Computed values

formula, symmetry, system, theory, result
antifluorite Li2Te, -, "temperature: 300, grain: 20", Boltzmann equation in the hybrid HSE06, "average lattice thermal conductivity at 300 K from the Boltzmann transport equation (HSE06) 8.77 W/mK; lowest principal lattice thermal conductivity (LTC) at 300 K from an HSE06 phonon BTE calculation 8.77 W/mK; κ_ph anisotropy ratio (max/min, 300 K, HSE06-BTE) 1.00; average fractional linewidth Γ/ω at T = 300 K from the HSE06 phonon BTE 1.86 %; HSE06 BTE fraction of phonon thermal conductivity arising from intermode tunneling at 300 K 1.64 %; orientation-averaged phonon thermal conductivity at 300 K for a crystallite size of 20 nm, calculated with the HSE06 hybrid functional 3 W/mK"
K2ThTe3, C2/m, temperature: 300, Boltzmann equation in the hybrid HSE06, "average lattice thermal conductivity at 300 K from the Boltzmann transport equation (HSE06) 0.87 W/mK; lowest principal lattice thermal conductivity (LTC) at 300 K from an HSE06 phonon BTE calculation 0.58 W/mK; κ_ph anisotropy ratio (max/min, 300 K, HSE06-BTE) 1.95; average fractional linewidth Γ/ω at T = 300 K from the HSE06 phonon BTE 3.19 %; HSE06 BTE fraction of phonon thermal conductivity arising from intermode tunneling at 300 K 11.51 %"